DFT results

Calculations on glassy Al18.7Si16.4Sr3.9O53.7N7.3 with DFT (r2SCAN) (remark: a learned potential made the glass) yield an energy of formation (E_form) of -2.817 eV/atom.